Calculated properties

| Compound | Space group | Method | Result |
|---|---|---|---|
| LaRuCuGa2 | P4/nmm | r2SCAN | main component V<sub>zz</sub> of the EFG tensor at La -3.92 ×10²¹ V/m²; lanthanum electric field gradient (EFG) asymmetry parameter 0.00; abs(C<sub>Q</sub>) for La 19.5 MHz; highest NQR transition frequency for La 4.18 MHz; main component V<sub>zz</sub> of the EFG tensor at Ru 12.1 ×10²¹ V/m²; ruthenium electric field gradient (EFG) asymmetry parameter 0.00 |
| AgCuIn<sub>2</sub>Se<sub>4</sub> | I-42m | r2SCAN+rVV10 | main component V<sub>zz</sub> of the EFG tensor at Ag 0.26 ×10²¹ V/m²; silver electric field gradient (EFG) asymmetry parameter 0.00; main component V<sub>zz</sub> of the EFG tensor at Cu -1.65 ×10²¹ V/m²; copper electric field gradient (EFG) asymmetry parameter 0.00; abs(C<sub>Q</sub>) for Cu 8.76 MHz; highest NQR transition frequency for Cu 4.38 MHz |
| Cs<sub>2</sub>Hg<sub>2</sub>SnBr<sub>4</sub> | I4/mmm | r2SCAN+rVV10 | main component V<sub>zz</sub> of the EFG tensor at Br 14.5 ×10²¹ V/m²; bromine electric field gradient (EFG) asymmetry parameter 0.11; abs(C<sub>Q</sub>) for Br 109 MHz; highest NQR transition frequency for Br 54.4 MHz |
| Ni<sub>7</sub>GeP<sub>2</sub> | I4/mmm | r2SCAN | main component V<sub>zz</sub> of the EFG tensor at Ge -1.42 ×10²¹ V/m²; germanium electric field gradient (EFG) asymmetry parameter 0.00; abs(C<sub>Q</sub>) for Ge 6.74 MHz; highest NQR transition frequency for Ge 1.12 MHz; main component V<sub>zz</sub> of the EFG tensor at P 0.99 ×10²¹ V/m²; phosphorus electric field gradient (EFG) asymmetry parameter 0.00 |
| MnRuSb<sub>6</sub> | C2/m | r2SCAN+rVV10 | main component V<sub>zz</sub> of the EFG tensor at Mn 0.73 ×10²¹ V/m²; manganese electric field gradient (EFG) asymmetry parameter 0.41; abs(C<sub>Q</sub>) for Mn 5.80 MHz; highest NQR transition frequency for Mn 1.69 MHz; main component V<sub>zz</sub> of the EFG tensor at Ru -1.27 ×10²¹ V/m²; ruthenium electric field gradient (EFG) asymmetry parameter 0.76 |
| Nb2Ni3Ga | Fmmm | r2SCAN | main component V<sub>zz</sub> of the EFG tensor at Ga 7.03 ×10²¹ V/m²; gallium electric field gradient (EFG) asymmetry parameter 0.25; abs(C<sub>Q</sub>) for Ga 29.1 MHz; highest NQR transition frequency for Ga 14.7 MHz |
| Sr<sub>2</sub>Pd<sub>4</sub>GeSi<sub>3</sub> | P-4m2 | r2SCAN | main component V<sub>zz</sub> of the EFG tensor at Sr 1.63 ×10²¹ V/m²; strontium electric field gradient (EFG) asymmetry parameter 0.25; abs(C<sub>Q</sub>) for Sr 12.0 MHz; highest NQR transition frequency for Sr 1.99 MHz; main component V<sub>zz</sub> of the EFG tensor at Ge -10.9 ×10²¹ V/m²; germanium electric field gradient (EFG) asymmetry parameter 0.00 |
| CsNb<sub>6</sub>I<sub>11</sub> | P6<sub>3</sub>22 | r2SCAN+rVV10 | main component V<sub>zz</sub> of the EFG tensor at Cs 0.97 ×10²¹ V/m²; cesium electric field gradient (EFG) asymmetry parameter 0.10; abs(C<sub>Q</sub>) for Cs 0.081 MHz; highest NQR transition frequency for Cs 0.017 MHz; main component V<sub>zz</sub> of the EFG tensor at Nb -9.77 ×10²¹ V/m²; niobium electric field gradient (EFG) asymmetry parameter 0.40 |